According to r2SCAN+rVV10, BaSrS4 (C2) has a calculated density of 3.60 g/cm³, a decomposition energy ΔE<sub>d</sub> (compound minus competing phases) of 47 meV/atom and a crystal binding energy relative to isolated atoms of 4.41 eV/atom.